Simulation summary

We ran PBEsol, with independent particles on LaPtAg (Cmcm) (gap: HSE06, wavelength: 248, period: 100, width: 30, height: 150) and found that its n<sub>film</sub>(248 nm) is 1.78 and its thin-film extinction coefficient (k) at λ = 248 nm is 2.29.